{"compound": "Ca7Si3N2", "space_group": "P2/m", "method": "r2SCAN meta-GGA", "remark": "metallic, and in good metals electrons carry most of the heat", "bulk/shear modulus ratio": 1.37, "compressional wave velocity [km/s]": 6.51, "transverse elastic wave velocity vt [km/s]": 3.96, "average sound speed v_avg [km/s]": 4.37, "Debye temperature [K]": 464, "κ_min [W m⁻¹ K⁻¹]": 1.0}
{"compound": "Sc7Ru2Te2", "space_group": "Imm2", "method": "r2SCAN meta-GGA", "remark": "metallic, and in good metals electrons carry most of the heat", "bulk/shear modulus ratio": 2.11, "compressional wave velocity [km/s]": 4.98, "transverse elastic wave velocity vt [km/s]": 2.68, "average sound speed v_avg [km/s]": 3.00, "Debye temperature [K]": 318, "κ_min [W m⁻¹ K⁻¹]": 0.73}
{"compound": "Sb3O4Cl", "space_group": "P2/c", "method": "r2SCAN meta-GGA", "bulk/shear modulus ratio": 2.18, "compressional wave velocity [km/s]": 3.43, "transverse elastic wave velocity vt [km/s]": 1.83, "average sound speed v_avg [km/s]": 2.04, "Debye temperature [K]": 231, "κ_min [W m⁻¹ K⁻¹]": 0.57}
{"compound": "Ba-Rh compound Ba5Rh2", "space_group": "C2/c", "method": "r2SCAN meta-GGA", "remark": "metallic, and in good metals electrons carry most of the heat", "bulk/shear modulus ratio": 2.58, "compressional wave velocity [km/s]": 2.25, "transverse elastic wave velocity vt [km/s]": 1.14, "average sound speed v_avg [km/s]": 1.27, "Debye temperature [K]": 112, "κ_min [W m⁻¹ K⁻¹]": 0.22}
{"compound": "TaTeS", "space_group": "P21/m", "method": "r2SCAN+rVV10", "remark": "metallic, and in good metals electrons carry most of the heat", "bulk/shear modulus ratio": 1.87, "compressional wave velocity [km/s]": 2.95, "transverse elastic wave velocity vt [km/s]": 1.65, "average sound speed v_avg [km/s]": 1.83, "Debye temperature [K]": 191, "κ_min [W m⁻¹ K⁻¹]": 0.43}
{"compound": "Mn-Ir compound MnIr7", "space_group": "Fm-3m", "method": "r2SCAN meta-GGA", "remark": "metallic, and in good metals electrons carry most of the heat", "bulk/shear modulus ratio": 1.61, "compressional wave velocity [km/s]": 5.44, "transverse elastic wave velocity vt [km/s]": 3.17, "average sound speed v_avg [km/s]": 3.51, "Debye temperature [K]": 433, "κ_min [W m⁻¹ K⁻¹]": 1.1}
{"compound": "Y-Co-Rh-Zn compound Y2CoRhZn", "space_group": "Imm2", "method": "r2SCAN meta-GGA", "remark": "metallic, and in good metals electrons carry most of the heat", "bulk/shear modulus ratio": 2.82, "compressional wave velocity [km/s]": 4.47, "transverse elastic wave velocity vt [km/s]": 2.20, "average sound speed v_avg [km/s]": 2.47, "Debye temperature [K]": 274, "κ_min [W m⁻¹ K⁻¹]": 0.69}
{"compound": "Ba-Ag-In compound Ba2AgIn3", "space_group": "Cm", "method": "r2SCAN meta-GGA", "remark": "metallic, and in good metals electrons carry most of the heat", "bulk/shear modulus ratio": 1.94, "compressional wave velocity [km/s]": 3.01, "transverse elastic wave velocity vt [km/s]": 1.66, "average sound speed v_avg [km/s]": 1.85, "Debye temperature [K]": 174, "κ_min [W m⁻¹ K⁻¹]": 0.35}
{"compound": "lanthanum chromium tin sulfide La6CrSn2S14", "space_group": "P1", "method": "r2SCAN meta-GGA", "bulk/shear modulus ratio": 2.10, "compressional wave velocity [km/s]": 4.53, "transverse elastic wave velocity vt [km/s]": 2.44, "average sound speed v_avg [km/s]": 2.73, "Debye temperature [K]": 280, "κ_min [W m⁻¹ K⁻¹]": 0.62}
{"compound": "W-Mo compound W5Mo7", "space_group": "C2/m", "method": "r2SCAN meta-GGA", "remark": "metallic, and in good metals electrons carry most of the heat", "bulk/shear modulus ratio": 2.09, "compressional wave velocity [km/s]": 5.86, "transverse elastic wave velocity vt [km/s]": 3.17, "average sound speed v_avg [km/s]": 3.53, "Debye temperature [K]": 420, "κ_min [W m⁻¹ K⁻¹]": 1.1}
{"compound": "BiCr2SbO8", "space_group": "Cmmm", "method": "r2SCAN+U", "bulk/shear modulus ratio": 1.96, "compressional wave velocity [km/s]": 7.08, "transverse elastic wave velocity vt [km/s]": 3.90, "average sound speed v_avg [km/s]": 4.35, "Debye temperature [K]": 577, "κ_min [W m⁻¹ K⁻¹]": 1.6}
{"compound": "La-Pd-Al compound La3Pd4Al7", "space_group": "C2/m", "method": "r2SCAN meta-GGA", "remark": "metallic, and in good metals electrons carry most of the heat", "bulk/shear modulus ratio": 2.61, "compressional wave velocity [km/s]": 4.81, "transverse elastic wave velocity vt [km/s]": 2.42, "average sound speed v_avg [km/s]": 2.71, "Debye temperature [K]": 298, "κ_min [W m⁻¹ K⁻¹]": 0.73}